Calculated properties

1. CdTe (110)/CdF2 (110) junction, coincidence cell 2: r2SCAN+rVV10 work per unit area to separate the interface into two free surfaces 0.452 J m⁻², minimum atom–atom distance between film and substrate 2.19 Å, interface dipole barrier 1.02 eV
2. ScNbW4 (F-43m): HSE06 calculated VBM–CBM gap 0.00 eV
3. bilayer with phosphorene on top of PtTeS: r2SCAN+rVV10 (remark: unreliable, as it has next to no gap) binding energy between the layers 19.2 meV Å⁻², interlayer distance 3.26 Å, interfacial dipole step ΔV -0.318 eV
4. Ti5Mn4Cu (P4/mmm): r²SCAN calculated VBM–CBM gap 0.00 eV
5. Cs4PaO2(CO3)3 (C2/c): r²SCAN enthalpy of formation -2.13 eV/atom
6. MnSO3·3H2O (10-1) (P21/c), top layer H (out of OH), then OH, OH, S, O (out of OH), H, O, Mn, OH2, O, O, OH2, Mn, O, H, OH, S, OH, OH, OH, OH, S, OH and H: r2SCAN+U+rVV10 out-of-plane displacement of outer hydrogen atoms (positive away from the slab centre) -1.61 Å
7. barium yttrium cobalt oxide Ba2YCoO5 (P21): r²SCAN Néel temperature 70 K, mean-field estimate of the ordering temperature 293 K, asymptotic Curie temperature -279 K, energy span of the magnon dispersion 41 meV, maximum spin-wave velocity 21 km/s, velocity of the slowest spin waves 3.5 km/s
8. TaPd6Cu5 (Cmmm): r²SCAN real dielectric function ε_1(633 nm) -3.2, imaginary permittivity ε″ at 633 nm 29